Computed values

With PBEsol+SOC, we obtain for Ta2C [Pnnm] a superconducting transition temperature for μ* = 0.10 of 0.00 K and a superconducting transition temperature for μ* = 0.16 of 0.00 K. Calculations on ScGeSe [P4/nmm] with r²SCAN yield a superconducting transition temperature for μ* = 0.10 of 3.3 K and a superconducting transition temperature for μ* = 0.16 of 1.3 K. Calculations on SrRh4As12 [Im-3] with r²SCAN yield a superconducting transition temperature for μ* = 0.10 of 6.7 K and a superconducting transition temperature for μ* = 0.16 of 3.5 K. Calculations on ZrPtGa [P-62c] with r²SCAN yield a superconducting transition temperature for μ* = 0.10 of 1.8 K and a superconducting transition temperature for μ* = 0.16 of 0.56 K. With r²SCAN, we obtain for MgCu2-type LaAl2 a superconducting transition temperature for μ* = 0.10 of 4.5 K and a superconducting transition temperature for μ* = 0.16 of 2.1 K. With r²SCAN, we obtain for PdSe2 [Pa-3] a superconducting transition temperature for μ* = 0.10 of 7.2 K and a superconducting transition temperature for μ* = 0.16 of 4.3 K. Calculations on CaCu4Al8 [I4/mmm] with r²SCAN yield a superconducting transition temperature for μ* = 0.10 of 0.00 K and a superconducting transition temperature for μ* = 0.16 of 0.00 K. With r²SCAN, we obtain for NaTl-type NaIn a superconducting transition temperature for μ* = 0.10 of 0.00 K and a superconducting transition temperature for μ* = 0.16 of 0.00 K. With r²SCAN, we obtain for CaZnSn [P63mc] a superconducting transition temperature for μ* = 0.10 of 0.00 K and a superconducting transition temperature for μ* = 0.16 of 0.00 K. With r²SCAN, we obtain for 1T-CoTe2 a superconducting transition temperature for μ* = 0.10 of 1.3 K and a superconducting transition temperature for μ* = 0.16 of 0.37 K. With r²SCAN, we obtain for BaMg2InGa [I4mm] a superconducting transition temperature for μ* = 0.10 of 0.13 K and a superconducting transition temperature for μ* = 0.16 of 0.00 K. With r²SCAN, we obtain for YNiAl [P-62m] a superconducting transition temperature for μ* = 0.10 of 2.7 K and a superconducting transition temperature for μ* = 0.16 of 0.98 K. Calculations on orthorhombic Y3Ge5 with r²SCAN yield a superconducting transition temperature for μ* = 0.10 of 6.1 K and a superconducting transition temperature for μ* = 0.16 of 3.7 K.